r²SCAN gives rhombohedral Sn2Ru3Nb2 (space group #160) an effective e_33 along the optimum direction of 1.54 C/m2, a highest longitudinal piezoelectric charge constant d of 8.4 pC/N, a maximum shear piezoelectric coefficient d of 15.8 pC/N, a hydrostatic piezoelectric strain coefficient (magnitude) of 0.3 pC/N, a largest longitudinal piezoelectric voltage constant of 15.3 mV m/N and a maximum thickness-mode electromechanical coupling coefficient k_t² of 1.3 %.
r²SCAN predicts that orthorhombic Y3Ba2Si2O8F5 (space group #32) has an effective e_33 along the optimum direction of 0.61 C/m2, a highest longitudinal piezoelectric charge constant d of 8.7 pC/N, a maximum shear piezoelectric coefficient d of 9.5 pC/N, a hydrostatic piezoelectric strain coefficient (magnitude) of 3.2 pC/N, a largest longitudinal piezoelectric voltage constant of 99.2 mV m/N and a maximum thickness-mode electromechanical coupling coefficient k_t² of 3.8 %.
r²SCAN+rVV10 and r²SCAN predicts that monoclinic BeCN2 (space group #8) has an effective e_33 along the optimum direction of 0.28 C/m2, a highest longitudinal piezoelectric charge constant d of 6.8 pC/N, a maximum shear piezoelectric coefficient d of 7.0 pC/N, a hydrostatic piezoelectric strain coefficient (magnitude) of 6.2 pC/N, a largest longitudinal piezoelectric voltage constant of 178 mV m/N and a maximum thickness-mode electromechanical coupling coefficient k_t² of 3.8 %.
r²SCAN gives orthorhombic ScY3O6 (space group #36) an effective e_33 along the optimum direction of 0.33 C/m2, a highest longitudinal piezoelectric charge constant d of 3.0 pC/N, a maximum shear piezoelectric coefficient d of 6.7 pC/N, a hydrostatic piezoelectric strain coefficient (magnitude) of 0.6 pC/N, a largest longitudinal piezoelectric voltage constant of 21.5 mV m/N and a maximum thickness-mode electromechanical coupling coefficient k_t² of 0.3 %.
r²SCAN predicts that monoclinic Ca4SmO(BO3)3 (SmCOB) (space group #8) has an effective e_33 along the optimum direction of 1.10 C/m2, a highest longitudinal piezoelectric charge constant d of 11.7 pC/N, a maximum shear piezoelectric coefficient d of 24.6 pC/N, a hydrostatic piezoelectric strain coefficient (magnitude) of 3.0 pC/N, a largest longitudinal piezoelectric voltage constant of 99.4 mV m/N and a maximum thickness-mode electromechanical coupling coefficient k_t² of 6.7 %.
r²SCAN gives tetragonal Cu4La4O4SeS3 (space group #99) an effective e_33 along the optimum direction of 0.16 C/m2, a highest longitudinal piezoelectric charge constant d of 1.7 pC/N, a maximum shear piezoelectric coefficient d of 4.1 pC/N, a hydrostatic piezoelectric strain coefficient (magnitude) of 0.8 pC/N, a largest longitudinal piezoelectric voltage constant of 9.7 mV m/N and a maximum thickness-mode electromechanical coupling coefficient k_t² of 0.1 %.
r²SCAN predicts that half-Heusler ZrCoSb (space group F-43m) has an effective e_33 along the optimum direction of 0.48 C/m2, a highest longitudinal piezoelectric charge constant d of 3.3 pC/N, a maximum shear piezoelectric coefficient d of 5.7 pC/N, a hydrostatic piezoelectric strain coefficient (magnitude) of 0.0 pC/N, a largest longitudinal piezoelectric voltage constant of 14.1 mV m/N and a maximum thickness-mode electromechanical coupling coefficient k_t² of 0.4 %.
r²SCAN predicts that hexagonal Ba2NO6H3 (space group #189) has an effective e_33 along the optimum direction of 0.20 C/m2, a highest longitudinal piezoelectric charge constant d of 6.0 pC/N, a maximum shear piezoelectric coefficient d of 12.1 pC/N, a hydrostatic piezoelectric strain coefficient (magnitude) of 0.0 pC/N, a largest longitudinal piezoelectric voltage constant of 83.8 mV m/N and a maximum thickness-mode electromechanical coupling coefficient k_t² of 0.7 %.
r²SCAN+U and HSE06 gives tetragonal CrFeTeO6 (space group #102) an effective e_33 along the optimum direction of 0.27 C/m2, a highest longitudinal piezoelectric charge constant d of 1.2 pC/N, a maximum shear piezoelectric coefficient d of 2.1 pC/N, a hydrostatic piezoelectric strain coefficient (magnitude) of 0.6 pC/N, a largest longitudinal piezoelectric voltage constant of 11.2 mV m/N and a maximum thickness-mode electromechanical coupling coefficient k_t² of 0.1 %.
r²SCAN gives Ag2CdGeS4 (space group Pmn21) an effective e_33 along the optimum direction of 0.44 C/m2, a highest longitudinal piezoelectric charge constant d of 9.0 pC/N, a maximum shear piezoelectric coefficient d of 16.6 pC/N, a hydrostatic piezoelectric strain coefficient (magnitude) of 0.6 pC/N, a largest longitudinal piezoelectric voltage constant of 99.7 mV m/N and a maximum thickness-mode electromechanical coupling coefficient k_t² of 2.3 %.
r²SCAN predicts that tetragonal GaInCu2S4 (space group #121) has an effective e_33 along the optimum direction of 0.22 C/m2, a highest longitudinal piezoelectric charge constant d of 2.5 pC/N, a maximum shear piezoelectric coefficient d of 5.4 pC/N, a hydrostatic piezoelectric strain coefficient (magnitude) of 0.0 pC/N, a largest longitudinal piezoelectric voltage constant of 26.1 mV m/N and a maximum thickness-mode electromechanical coupling coefficient k_t² of 0.4 %.
r²SCAN+rVV10 and r²SCAN gives KLaGeSe4 (space group P21) an effective e_33 along the optimum direction of 0.57 C/m2, a highest longitudinal piezoelectric charge constant d of 12.2 pC/N, a maximum shear piezoelectric coefficient d of 14.9 pC/N, a hydrostatic piezoelectric strain coefficient (magnitude) of 7.1 pC/N, a largest longitudinal piezoelectric voltage constant of 100 mV m/N and a maximum thickness-mode electromechanical coupling coefficient k_t² of 5.3 %.